Calculated properties

- P4/nmm LaOF(100) on Imma Zn2SnO4(001) [spinel (100)]: r²SCAN+rVV10 with HSE06 band edges valence-band offset (LaOF minus Zn2SnO4) -0.30 eV, conduction-band offset (LaOF minus Zn2SnO4) 3.28 eV
- Fm-3m MgO(100) on Fd-3m Si(100): r²SCAN+rVV10 with HSE06 band edges valence-band offset (MgO minus Si) -3.72 eV, conduction-band offset (MgO minus Si) 1.86 eV
- P-4m2 AlInAs2(001) [zincblende (100)] on F-43m CuBr(100), fit 2: r²SCAN+rVV10 with HSE06 band edges (remark: not checked against measurements) valence-band offset (AlInAs2 minus CuBr) 0.11 eV, conduction-band offset (AlInAs2 minus CuBr) -0.68 eV
- tetragonal AlInAs2 (112) [zincblende (110)]/tetragonal CuInSe2 (110) heterostructure, lattice match 2: HSE (remark: not checked against measurements) valence-band offset (AlInAs2 minus CuInSe2) 0.10 eV, conduction-band offset (AlInAs2 minus CuInSe2) 0.77 eV
- cubic AgBr (100)/cubic RbI (100) heterostructure: r²SCAN+rVV10 with HSE06 band edges valence-band offset (AgBr minus RbI) 0.908 eV, conduction-band offset (AgBr minus RbI) -1.75 eV
- hexagonal ScAl3C3 (10-10)/rhombohedral MoS2 (0001) heterostructure: r²SCAN+rVV10 with HSE06 band edges valence-band offset (ScAl3C3 minus MoS2) 1.13 eV, conduction-band offset (ScAl3C3 minus MoS2) 0.45 eV
- trigonal La2O3 (0001)/zircon-type HfSiO4 (100) heterostructure: r²SCAN+rVV10 with HSE06 band edges valence-band offset (La2O3 minus HfSiO4) 1.15 eV, conduction-band offset (La2O3 minus HfSiO4) -0.861 eV
- Pnma BaBr2(101) on I41/amd CaCrO4(110): r²SCAN+rVV10 with HSE06 band edges valence-band offset (BaBr2 minus CaCrO4) 1.60 eV, conduction-band offset (BaBr2 minus CaCrO4) 3.23 eV
- hexagonal InGaO3 (11-20)/tetragonal AlInAs2 (100) [zincblende (110)] heterostructure: r²SCAN+rVV10 with HSE06 band edges valence-band offset (InGaO3 minus AlInAs2) -2.68 eV, conduction-band offset (InGaO3 minus AlInAs2) -0.782 eV
- orthorhombic ScAlO3 (100)/cubic RuSi (100) heterostructure: r²SCAN+rVV10 with HSE06 band edges valence-band offset (ScAlO3 minus RuSi) -3.63 eV, conduction-band offset (ScAlO3 minus RuSi) 2.21 eV
- R-3m Al4C3(0001) on P63/mmc MoSe2(0001), fit 2: r²SCAN+rVV10 with HSE06 band edges valence-band offset (Al4C3 minus MoSe2) 0.556 eV, conduction-band offset (Al4C3 minus MoSe2) 1.30 eV
- tetragonal Ca3BN3 (110)/monoclinic YNbO4 (010) heterostructure: r²SCAN+rVV10 with HSE06 band edges valence-band offset (Ca3BN3 minus YNbO4) 3.38 eV, conduction-band offset (Ca3BN3 minus YNbO4) -0.508 eV
- cubic SiGe (110)/cubic AlP (110) heterostructure: HSE (remark: not checked against measurements) valence-band offset (SiGe minus AlP) 1.55 eV
- rutile CoF2 (100)/hexagonal MoTe2 (0001) heterostructure: r²SCAN+rVV10 with HSE06 band edges valence-band offset (CoF2 minus MoTe2) -2.65 eV, conduction-band offset (CoF2 minus MoTe2) 1.11 eV
- rock-salt MgO (100)/zinc-blende ZnTe (100) heterostructure, lattice match 2: r²SCAN+rVV10 with HSE06 band edges valence-band offset (MgO minus ZnTe) -2.71 eV, conduction-band offset (MgO minus ZnTe) 1.95 eV
- β-BaCu4S3 (010)/InSe (0001) (P63/mmc) heterostructure: r²SCAN+rVV10 with HSE06 band edges valence-band offset (BaCu4S3 minus InSe) 1.06 eV, conduction-band offset (BaCu4S3 minus InSe) 0.80 eV
- Pnma CaSnO3(100) on Pnnm CaBr2(010): r²SCAN+rVV10 with HSE06 band edges valence-band offset (CaSnO3 minus CaBr2) -0.88 eV, conduction-band offset (CaSnO3 minus CaBr2) -2.56 eV
- P-4m2 InGaSb2(001) [zincblende (100)] on P-4m2 HgCdTe2(001) [zincblende (100)], fit 2: r²SCAN+rVV10 with HSE06 band edges (remark: not checked against measurements) valence-band offset (InGaSb2 minus HgCdTe2) 0.31 eV, conduction-band offset (InGaSb2 minus HgCdTe2) -0.01 eV
- Pnma SrHfO3(010) on P4mm PbTiO3(100): r²SCAN+rVV10 with HSE06 band edges valence-band offset (SrHfO3 minus PbTiO3) -1.22 eV, conduction-band offset (SrHfO3 minus PbTiO3) 1.66 eV
- fluorite CaF2 (110)/orthorhombic ZnSiN2 (010) heterostructure: r²SCAN+rVV10 with HSE06 band edges valence-band offset (CaF2 minus ZnSiN2) -3.60 eV, conduction-band offset (CaF2 minus ZnSiN2) 1.02 eV
- Fm-3m SrF2(111) on P63/mmc MoS2(0001): r²SCAN+rVV10 with HSE06 band edges valence-band offset (SrF2 minus MoS2) -3.60 eV, conduction-band offset (SrF2 minus MoS2) 4.02 eV
- F-43m TaRuSb(110) on C2221 BaNb2O6(010): r²SCAN+rVV10 with HSE06 band edges valence-band offset (TaRuSb minus BaNb2O6) 3.42 eV, conduction-band offset (TaRuSb minus BaNb2O6) 0.33 eV
- monoclinic Ta2O5 (100)/tetragonal SnO2 (101) heterostructure: r²SCAN+rVV10 with HSE06 band edges valence-band offset (Ta2O5 minus SnO2) -0.01 eV, conduction-band offset (Ta2O5 minus SnO2) 1.82 eV
- cubic Si (111)/trigonal BaMg2Bi2 (0001) heterostructure: r²SCAN+rVV10 with HSE06 band edges valence-band offset (Si minus BaMg2Bi2) -0.174 eV, conduction-band offset (Si minus BaMg2Bi2) 0.371 eV